{"formula": "CdSnTeO₆", "sg": "P312", "xc": "HSE06", "cell volume [Å³]": 116.6, "number of atoms in the cell": 9}